Calculated properties

Calculations on K3WO3F3 (space group R3) with r²SCAN yield an energy above hull of 0.0 meV/atom, a cohesive energy of 4.93 eV/atom, a density of 3.95 g/cm³ and a formation energy with spin-orbit coupling of -2.754 eV/atom. With optB86b-vdW, we obtain for the (11-1) monoclinic BiTeSe4 surface (space group #10) a surface energy of 0.37 J/m². Calculations on HfNiSi3 (space group Cmmm) with r²SCAN yield a field gradient Vzz (Hf) of -3.50 ×10²¹ V/m², a field gradient's asymmetry (Hf) of 0.18, a quadrupole coupling size (Hf) of 285 MHz, a highest NQR line (Hf) of 60.8 MHz, a field gradient Vzz (Ni) of 1.28 ×10²¹ V/m² and a field gradient's asymmetry (Ni) of 0.18. Calculations on monoclinic TaLaBa2O6 (space group #12) with r²SCAN yield an energy above hull of 0.0 meV/atom, a cohesive energy of 6.68 eV/atom, a density of 7.08 g/cm³ and a formation energy with spin-orbit coupling of -3.375 eV/atom.